compound; space group; case; theory; volume [Å³/atom]
SnHg3Se2Te2; P4mm; -; r²SCAN; 27.1
Mg3Zn2O5; C2/m; -1.5% biaxial strain in the (010) plane; GGA-PBEsol; 9.3
AgCa3Si3; C2/m; -; r²SCAN; 22.6
ScSr8; I4/mmm; -; r²SCAN; 52.1
HgGeBiSb; P-4; 2/2 superlattice; GGA-PBEsol; 32.7
Sn2ScZr5; I4/mmm; -; GGA-PBEsol; 21.5
RhCa; Cmcm; -; r²SCAN; 20.5
ScSi2TaO8; I-4m2; -; PET-OMAD-S (machine-learned potential); 10.4
NiPtRu4; Pm; -; GGA-PBEsol; 13.2
Rh4Pd3SrO12; Im-3; -; r²SCAN; 10.8
TiLa7Rb24Sb16O48; C2/m; -; r²SCAN; 21.1
ZnBi2F12; P-1; -; r2SCAN+rVV10; 13.3
RuSrB; P4/nmm; -; vdW-DF3-opt2; 23.3
Co2SrGeO6; P-31m; nonmagnetic calculation; r2SCAN+U; 12.4
La4CuSe3; P2/c; -; r2SCAN+rVV10; 28.1
beta-PaH3; -; -; r²SCAN; 9.4